Calculated properties

Calculations on Zr6GaSb2 (space group P-62m) with HSE yield a calculated E$_{gap}$ of 0.0 eV.
With HSE, we obtain for O$_6$RuSr$_2$Ti (space group I4/m) (at 5 gigapascals) a calculated E$_{gap}$ of 0.0 eV.
Calculations on Ba4ZrTi3O12 (space group I4mm) with HSE yield a calculated E$_{gap}$ of 3.6 eV.
With HSE, we obtain for InO$_6$Rh$_3$ (space group Cmmm) a calculated E$_{gap}$ of 0.0 eV.
Calculations on Ag$_2$AuSn (space group I$\bar{4}$m2) with HSE yield a calculated E$_{gap}$ of 0.0 eV.
With HSE, we obtain for AgCu$_2$SbTe$_4$ (space group I$\bar{4}$2m) (at 4 gigapascals) (remark: doubtful) a calculated E$_{gap}$ of 0.5 eV.
Calculations on Sc3GaN4 (space group Pmmm) (+1.6% biaxial strain in the (010) plane) with PBEsol0 yield a calculated E$_{gap}$ of 2.2 eV.
Calculations on CrEu$_2$H$_6$ (space group Fm$\bar{3}$m) with HSE yield a calculated E$_{gap}$ of 0.0 eV.
Calculations on O$_8$RbS$_2$V (space group R$\bar{3}$) with HSE yield a calculated E$_{gap}$ of 3.3 eV.
Calculations on chalcopyrite AlLiTe$_2$ with HSE yield a calculated E$_{gap}$ of 3.1 eV.
With r²SCAN+rVV10, we obtain for CsNaB2Cl8 (space group P-3) a calculated E$_{gap}$ of 6.6 eV.
Calculations on P$_2$PbS$_6$ (space group R3) with HSE yield a calculated E$_{gap}$ of 1.0 eV.